Computed values

Q: What does HSE06 hybrid DFT give for the (103) facet of Ag3Ga2AlSe6 (I-4) (terminated by 3 Ag over 3 Se, 3 Ag, 3 Se and 3 Ga, from the bulk band edges)?
A: The VBM depth below vacuum is 5.90 eV.

Task: estimate the r²SCAN+rVV10 result for the (010) facet of Ba2P7Br (P21/m) (terminated by half a layer of P over P, Ba2P3Br, P, 2 P and P, from the bulk band edges).
Answer: VBM depth below vacuum 4.91 eV